Simulation summary

When AcPdSb (P6₃/mmc) is calculated with r2SCAN+rVV10, the unit cell volume is 162.7 Å³ and the number of atoms in the cell is 6.
When Hg₃WF₆ (P-31m) is calculated with rev-vdW-DF2, the unit cell volume (10 atoms) is 207.6 Å³.
When NiAgCu6 (Pmm2) is calculated with PET-OMat-S (machine-learned potential), the volume of the unit cell is 99.69 Å³, the number of atoms in the cell is 8 and the volume per atom is 12.46 Å³.
When Rb₂SrZnF₆ (P4/mmm) is calculated with PBE+D4, the volume of the conventional unit cell (10 atoms) is 185.4 Å³ and the volume per atom is 18.54 Å³.
We ran GGA-PBEsol on Pt2GeSi (Pmn21) and found that its cell volume V (8 atoms) is 124.5 Å³.
When zinc blende CdSe is calculated with GGA-PBE, the cell volume is 238.5 Å³, the number of formula units Z is 4 and the volume per atom is 29.82 Å³.
When PbHg₂Te₃ (P-3m1) is calculated with r2SCAN+rVV10, the unit cell volume (6 atoms) is 177.4 Å³.
When Au₈Ag₃ (C2/m) is calculated with GGA-PBEsol, the cell volume V (Z = 2) is 371.4 Å³ and the volume per atom is 16.88 Å³.
We ran r2SCAN+rVV10 on Tl₄USe₄ (C2/m) and found that its unit cell volume is 546.3 Å³ and its number of formula units Z is 2.
We ran r2SCAN+rVV10 on CsCl-type YAg and found that its unit cell volume is 46.94 Å³, its number of formula units Z is 1 and its volume per atom is 23.47 Å³.
When KScF₄ (I-4m2) is calculated with GGA-PBEsol, the cell volume is 194.2 Å³, the number of atoms in the cell is 12 and the volume per atom is 16.19 Å³.
When TiCl₄ (C2/c) is calculated with PBE+D3(BJ), the unit-cell volume is 492.4 Å³, the number of atoms in the cell is 20 and the volume per atom is 24.62 Å³.
We ran r2SCAN+D3(BJ) on W₃NbSe₈ (P-6m2) and found that its unit cell volume (12 atoms) is 250.5 Å³ and its volume per atom is 20.88 Å³.
When PdHf₂O₅ (P2₁2₁2₁) is calculated with r²SCAN, the unit cell volume (Z = 4) is 454.4 Å³.
We ran r²SCAN on Tl₂ZrF₆ (P-3m1) and found that its unit cell volume is 154.8 Å³ and its number of formula units Z is 1.
We ran PET-OMat-S (machine-learned potential) on Mo2C (Pnma) and found that its conventional cell volume (12 atoms) is 150.3 Å³.
When β-Ge3N4 (P63/m) is calculated with GGA-PBE, the conventional cell volume is 177.9 Å³, the number of atoms in the cell is 14 and the volume per atom is 12.71 Å³.
We ran r²SCAN on HgSb₂O₆ (P-31m) and found that its volume of the unit cell is 119.6 Å³ and its number of atoms in the cell is 9.
We ran SevenNet-0 (machine-learned potential) on ZrPtAu₇ (Imm2) and found that its unit cell volume (18 atoms) is 326.2 Å³.
When RbAgSO₄ (P31c) is calculated with r²SCAN, the unit cell volume is 241.2 Å³ and the number of formula units Z is 2.
When BeZnGe₂As₄ (I-4) is calculated with GGA-PBEsol, the volume of the unit cell (16 atoms) is 334.9 Å³.
We ran GGA-PBEsol on V₂CN (P3m1) and found that its unit-cell volume (Z = 3) is 103.2 Å³.
When CaSi (Fm-3m) is calculated with MACE-MPA-0 (machine-learned potential), the unit cell volume (8 atoms) is 227.8 Å³.
When CsK2LuNb2O8 (P-3) is calculated with r²SCAN, the volume of the conventional unit cell is 252.4 Å³ and the number of formula units Z is 1.
When BaIn₂O₄ (R-3m) is calculated with r2SCAN+D3(BJ), the unit-cell volume (hexagonal axes, 21 atoms) is 359.0 Å³.
When Ni₇CuIn₄ (P-6m2) is calculated with GGA-PBEsol, the unit cell volume is 163.1 Å³, the number of formula units Z is 1 and the volume per atom is 13.59 Å³.
We ran r²SCAN on Zn₃Sb₂ (P-3m1) and found that its conventional cell volume is 110.7 Å³ and its number of formula units Z is 1.
When Pt₂ZrGa (P6₃/mmc) is calculated with r²SCAN, the conventional cell volume (Z = 2) is 137.8 Å³.
We ran PET-MAD-S 1.6+D3(BJ) (machine-learned potential) on RbTiPO5 (Pna21) and found that its cell volume (64 atoms) is 883.7 Å³.
We ran SevenNet-l3i5 (machine-learned potential) on ScInAl₂O₆ (R3) and found that its volume of the unit cell (hexagonal axes) is 309.2 Å³ and its number of atoms in the cell is 30.
When HgAl₂Te₄ (I-42m) is calculated with r²SCAN, the unit cell volume (14 atoms) is 457.4 Å³.
When MgAgBi (F-43m) is calculated with r2SCAN+rVV10, the unit cell volume (12 atoms) is 293.0 Å³.